Crystal  Symmetry  System  Theory  Remark  Result
TlDyTe2  R-3m  -  r2SCAN + SOC  The undoped crystal's own electrons and holes change the coefficient by 10 μV/K or more up to 10¹⁸ per cm³ at 900 K, and the second set's often at heavier doping and lower temperature too. Those values hang on the gap, and on giving electrons and holes the same relaxation time. r2SCAN usually makes a gap too narrow. In the DFT code and without spin-orbit coupling, HSE06 gives these bands a gap of 0.95 eV  undoped Seebeck coefficient (600 K) 191 μV/K; undoped Seebeck coefficient (900 K) 115 μV/K
ZrB12(100) [Fm-3m]/ZrO2(100) [Pca2_1] interface  -  -  r2SCAN+rVV10  -  shortest distance across 1.43 Å; interface dipole -0.08 eV
K2NiF4-type Sr2ZrO4  -  -  DFT-r2SCAN  -  electrons per atom (filled shells, Zr 4d) 1.8; band centre from the valence band top (filled shells, Zr 4d) -2.87 eV; electrons per atom (filled shells, O 2p) 5.2; band centre from the valence band top (filled shells, O 2p) -1.55 eV
SrMgPt2In  I-4m2  -  DFT-r2SCAN  -  bulk modulus 86 GPa
Ti4Rh3  R-3  -  DFT-r2SCAN  -  formation energy -0.71 eV per atom
WMoTe2Se2  P-6m2  Mo vacancy defect (Vac_Mo), at the allowed chemical potentials that minimize its formation energy  r2SCAN+rVV10 with HSE06 band edges  -  formation energy with Fermi level in mid gap 2.53 eV
Ba3Y4O9  R32  Y 3d core level, reference: yttrium, in space group 194  DFT-r2SCAN  -  binding energy from the valence band top 154.34 eV; binding energy shift -1.46 eV; initial state part of the shift -3.79 eV; screening part of the shift 2.33 eV
Ti2Pt2Pd  P4/mbm  (1 0 0) face, 14.6-Å-thick slab  DFT-r2SCAN  -  density of states within about 0.2 eV of the Fermi level 0.797 states/eV per atom
Cd4BeSe5  I-4  native Be interstitial (Be_i)  r2SCAN+rVV10 with HSE06 band edges  further charges may be stable  transition level above valence band (+2/+1) 1.89 eV; transition level below conduction band (+2/+1) 0.08 eV; transition level above valence band (+1/0) 1.95 eV; transition level below conduction band (+1/0) 0.02 eV
CeY2N3  P-3m1  -  DFT-r2SCAN  -  magnetisation 0.082 T; spin polarisation at Fermi level 56 %
CsErSiS4  P2_12_12_1  absolute temperature 600 K  r2SCAN+rVV10  -  median speed (heat carriers along the worst direction) 1.3 km/s; median lifetime (heat carriers along the worst direction) 6.5 ps
B6TeO12  R-3  -  DFT-HSE06  -  calculated band gap 5.79 eV
Y3AsS2  Immm  -  DFT-r2SCAN  -  reflectance (450 nm) 16 %; reflectance (550 nm) 7 %; reflectance (633 nm) 53 %; reflectance (650 nm) 62 %
In2SnTe  I-42d  -  N12  -  formation energy -0.05 eV per atom
HgSe  R3m  -  PET-MAD-S 1.6 (machine-learned potential)  -  lowest optical phonon at the zone centre (negative if imaginary) 14.27 cm⁻¹
Y3Pd2Cu  P2_1/m  -  DFT-r2SCAN  -  bulk modulus 83 GPa
Ag4TeO5  I4/m  holes  r2SCAN + SOC  The undoped crystal's own electrons and holes change the coefficient by 10 μV/K or more up to 10¹⁹ per cm³ at 300 K, up to 10²¹ at 600 K and up to 10²¹ at 900 K, and the second set's often at heavier doping and lower temperature too. Those values, of which some even have their sign reversed, hang on the gap, and on giving electrons and holes the same relaxation time. r2SCAN usually makes a gap too narrow. HSE06 gives these bands a gap of 0.86 eV  Seebeck coefficient at 900 K (doping 1e+18 per cm³) -110 μV/K; Seebeck coefficient at 900 K (doping 1e+19 per cm³) -108 μV/K; Seebeck coefficient at 900 K (doping 1e+20 per cm³) -78 μV/K; Seebeck coefficient at 900 K (doping 1e+21 per cm³) 177 μV/K
SrAg6Ge2  P4/mmm  -  DFT-r2SCAN  -  mean Bader charge (Sr) 1.42 e; mean Bader charge (Ag) -0.10 e; mean Bader charge (Ge) -0.41 e
Ho2CuSb4  P-4m2  -  r2SCAN+rVV10  4f moments left out  magnetic moment 0.00 μB per atom
Ca3Hf2ZrN6  C2/m  at 600 K  DFT-r2SCAN  -  cubic forces at classical thermal displacements percent of harmonic 16; four phonon percent of heat carrying phonons scattering 13; tunnelling percent of conductivity 14
Ca2Pd2Au  C2/c  -  DFT-r2SCAN  -  formation energy -0.76 eV per atom
amorphous SiBH (atomic ratio Si:B:H = 73:11:16, 2.262 g/cc)  -  -  r2SCAN+rVV10  a learned potential made the glass; this method failed its lab check; its conductivities tend to be low  Allen-Feldman thermal conductivity (100 K) 0.409 W/(m K); Allen-Feldman thermal conductivity (150 K) 0.532 W/(m K); Allen-Feldman thermal conductivity (200 K) 0.602 W/(m K); Allen-Feldman thermal conductivity (250 K) 0.644 W/(m K); Allen-Feldman thermal conductivity (400 K) 0.700 W/(m K); Allen-Feldman thermal conductivity (500 K) 0.715 W/(m K)
Y2Ir4InSn3  P-4m2  -  DFT-r2SCAN  -  states at Fermi level with spin-orbit coupling 0.58 per eV per atom
CaMgSi2O6  C2/c  antisite Mg on the Ca sublattice (Mg_Ca), at the allowed chemical potentials that minimize its formation energy  r2SCAN with HSE06 band edges  -  formation energy with Fermi level in mid gap -0.04 eV